Calculations on CuAu-ordered GaAlN2 in P-4m2 with rSCAN yield a cell volume V of 44.17 Å³ and a number of formula units Z of 1.